Calculated properties

RhPtZn<sub>4</sub>Si<sub>2</sub> (space group P-6m2) by r²SCAN → enthalpy of formation -0.42 eV per atom
ScCuAg (space group P4/nmm) by r²SCAN → mean atomic volume 16.7 Å³ per atom